Computed values

Q: What does DFT (r2SCAN) give for CaMnCoSi2 (#119)?
A: The energy of formation is -0.5 eV/atom.

Task: estimate the DFT (r2SCAN) result for Y3FeGa3Sn2 (#189).
Answer: energy of formation -0.6 eV/atom

Q: What does DFT (r2SCAN) give for Sc2SeSF2 (P4mm) (1 + 1 superlattice)?
A: The energy of formation is -2.9 eV/atom.

Q: What does r2SCAN+rVV10 give for Ga2BiP (#122)?
A: The energy of formation is -0.2 eV/atom.

Q: What does DFT (PBEsol) give for Sc5Fe4Cu (#123)?
A: The energy of formation is -0.1 eV/atom.

Task: estimate the BLYP result for orthorhombic LaGaO3 (#62).
Answer: energy of formation -2.7 eV/atom

Task: estimate the WC result for InGa2Y3N6 (#38) (remark: doubtful: it includes the strain energy of another functional's geometry).
Answer: energy of formation -1.0 eV/atom

Task: estimate the DFT (r2SCAN) result for ordered Ba1.5Sr0.5PN3 (#164).
Answer: energy of formation -1.1 eV/atom

Task: estimate the DFT (PBEsol) result for Nb8Ni3Ru (C2/m).
Answer: energy of formation -0.1 eV/atom

Task: estimate the DFT (r2SCAN) result for KBr2F11 (I4/mcm).
Answer: energy of formation -1.3 eV/atom

Q: What does rev-vdW-DF2 give for HfZrTiTe6 (#8)?
A: The energy of formation is -0.8 eV/atom.

Task: estimate the DFT (r2SCAN) result for Pt2Co4NiAl7 (#6).
Answer: energy of formation -0.7 eV/atom

Task: estimate the r2SCAN+rVV10 result for RhBi2 (#58).
Answer: energy of formation -0.2 eV/atom

Q: What does vdW-DF3-opt2 give for RbVN2 (#227)?
A: The energy of formation is -0.9 eV/atom.

Q: What does DFT (r2SCAN) give for SrGa3Al4 (#123)?
A: The energy of formation is -0.2 eV/atom.

Q: What does DFT (r2SCAN) give for Be2Ga2O5 (#46)?
A: The energy of formation is -2.3 eV/atom.

Task: estimate the DFT (PBEsol) result for Mg4Rh2IrAu (#166).
Answer: energy of formation -0.4 eV/atom

Q: What does DFT (r2SCAN) give for Fe3PdN (#221)?
A: The energy of formation is -0.1 eV/atom.

Task: estimate the rVV10 result for Pr2Te4O11 (#15).
Answer: energy of formation -2.0 eV/atom

Q: What does DFT (r2SCAN) give for MgBeSnPbP4 (#82)?
A: The energy of formation is -0.2 eV/atom.

Task: estimate the DFT (r2SCAN) result for MgAlCrS4 (#74).
Answer: energy of formation -1.3 eV/atom

Task: estimate the DFT (PBEsol) result for MoRu2Ni (#187).
Answer: energy of formation 0.1 eV/atom

Task: estimate the PET-OMat-S (machine-learned potential) result for Ca3Zn2Ga (P4/mmm).
Answer: energy of formation -0.3 eV/atom

Q: What does DFT (r2SCAN) give for NdAuAs2 (#62)?
A: The energy of formation is -0.9 eV/atom.